Compound; Symmetry; Theory; Result
In4CoSc5; P4/mmm; r2SCAN+SOC; "orbital moments (spins along c, Co) 0.045 μB; orbital moments (spins along a, Co) 0.054 μB"
CoSr2AsN; P4/mmm; r2SCAN+SOC; "orbital moments (spins along c, Co) 0.064 μB; orbital moments (spins along c, As) 0.003 μB; orbital moments (spins along a, Co) 0.067 μB"
GaFe4Nb; F-43m; r2SCAN+SOC; "orbital moments (spins along a, Nb) -0.024 μB; orbital moments (spins along a, Fe) 0.042 μB"
VSiF6; R-3; r2SCAN+SOC; "orbital moments (spins along c, V) -0.028 μB; orbital moments (spins along a, V) -0.028 μB"
NiRb3O2; P42/mnm; r2SCAN+SOC; "orbital moments (spins along c, Ni) 0.043 μB; orbital moments (spins along c, O) 0.000 μB; orbital moments (spins along a, Ni) 0.059 μB; orbital moments (spins along a, O) 0.004 μB"
CrGa2Te4; P-3m1; r2SCAN+SOC; "orbital moments (spins along c, Cr) 0.044 μB; orbital moments (spins along a, Cr) -0.001 μB"
Ga4V2Zr; I4/mmm; r2SCAN+SOC; "orbital moments (spins along c, V) -0.024 μB; orbital moments (spins along a, V) -0.021 μB"
Pd6NiCo; P4/mmm; r2SCAN+SOC; "orbital moments (spins along c, Ni) 0.096 μB; orbital moments (spins along a, Co) 0.091 μB; orbital moments (spins along a, Ni) 0.098 μB"